First-principles data

According to a model fitted to full electron-phonon transport (PBEsol, on bands fitted to HSE06's, with spin-orbit coupling), CuZn2AlTe4 in I-4 (carriers: electrons) (remark: not converged) has a maximum n-type power factor (direction-averaged, from a model fitted to full matrix elements) of 10 μW/(cm K²).